Simulation summary

Compound; Space group; Theory; Remark; Result
zirconium tantalum iridium silicide ZrTaIrSi2; F222; DFT-HSE06; doubtful: it relaxed to a cell whose proportions differ from the given one's by over 8%; "unit cell volume 332.8 Å³; number of atoms in the cell 20; volume per atom 16.64 Å³"
WC-type tantalum mononitride; -; DFT-PBE; -; "cell volume 21.83 Å³; number of formula units Z 1"